## Cu7Zn4Ga in P-1
r2SCAN meta-GGA results
volume per atom: 12.4 A^3/atom